Computed values

| formula | symmetry | system | theory | remark | result |
|---|---|---|---|---|---|
| Ca5 O15 Ta4 | P3̄m1 | conduction-band electrons | r2SCAN + spin-orbit coupling | - | maximum PF/τ at 300 K with a Seebeck coefficient of at least 100 μV/K in magnitude 8.0 ×10¹⁰ W/(m K² s) |
| cubic perovskite CsCaF₃ | Pm3̄m | cesium monovacancy, Δμ at the growth limit of lowest defect ΔH_f | r2SCAN with HSE06 band edges | further charges may be stable | charge-state +1 formation energy (E_F at the VB maximum) 2.53 eV; charge-state 0 formation energy (E_F at the VB maximum) 1.60 eV; charge-state -1 formation energy (E_F at the VB maximum) 3.55 eV |
| Ga1 Ir4 La1 | P6/mmm | - | r2SCAN meta-GGA | - | formation energy per atom -0.57 eV/atom |
| BaMgO2 | Cmcm | at 300 K | r2SCAN meta-GGA | - | wavenumber below which vibrational modes carry 50% of the heat current 67 cm^-1; wavenumber below which vibrational modes carry 90% of the heat current 363 cm^-1 |